DFT results

* ordered W0.5Mo0.5Si2 in #129: PBEsol+DMFT Sommerfeld constant 0.471 mJ/(mol K²)
* Co6RhNi in #25: PBEsol+DMFT Sommerfeld constant 114.40 mJ/(mol K²)
* NbW2Ge2Si4 in #42: PBEsol+DMFT Sommerfeld constant 6.264 mJ/(mol K²)
* Ca2RhZn3 in #166: PBEsol+DMFT Sommerfeld constant 8.064 mJ/(mol K²)
* A15 Ti3Pt: PBEsol+DMFT Sommerfeld constant 15.672 mJ/(mol K²)
* MoV2N in #129: PBEsol+DMFT Sommerfeld constant 7.572 mJ/(mol K²)
* RuPd4IrSi3 in #38: PBEsol+DMFT Sommerfeld constant 14.670 mJ/(mol K²)
* Sc2PdAg in P4/mmm: PBEsol+DMFT Sommerfeld constant 7.220 mJ/(mol K²)
* SrMnP in P4/nmm, at 3 GPa: PBEsol+DMFT Sommerfeld constant 28.575 mJ/(mol K²)
* ZrVNb2N4 in Pmm2: PBEsol+DMFT Sommerfeld constant 12.184 mJ/(mol K²)
* cubic Laves phase NbCo2, +1% uniaxial strain along [111]: PBEsol+DMFT Sommerfeld constant 14.493 mJ/(mol K²) [observed: unstrained NbCo2 (MgCu2 type, Fd-3m): Sommerfeld coefficient = 18.9 mJ/(mol K²)]
* Co2Al5 in #166: PBEsol+DMFT Sommerfeld constant 17.311 mJ/(mol K²)